formula	space group	functional	remark	result
Zn₆Te₅S	I222, #23	MACE-MPA-0 (machine-learned potential)	-	conventional cell volume (Z = 2) 602.7 Å³
RaPd(CN2)2	P4/m	r²SCAN	-	unit cell volume 131.1 Å³; number of formula units Z 1; volume per atom 16.39 Å³
CoWP	Pnma	MACE-MPA-0 (machine-learned potential)	-	unit cell volume (Z = 4) 143.6 Å³
YTaN₂O	C2/m, #12	GGA-PBEsol	-	volume of the unit cell (Z = 4) 242.8 Å³; volume per atom 12.14 Å³
AlIn₃P₂Sb₂	Fmm2, #42	GGA-PBEsol	-	volume of the conventional unit cell 905.7 Å³; number of atoms in the cell 32; volume per atom 28.30 Å³
TaNbPt2Pd8	C2/m	r²SCAN-L	-	unit cell volume 374.0 Å³; number of formula units Z 2
zinc-blende iron mononitride	F4̄3m, #216	GGA-PBE	-	conventional cell volume 75.80 Å³; number of formula units Z 4; volume per atom 9.474 Å³
SnTiO₂S	Pmm2, #25	optB88-vdW	doubtful: it relaxed to a cell whose proportions differ from the given one's by over 8%	conventional cell volume 83.38 Å³; number of formula units Z 1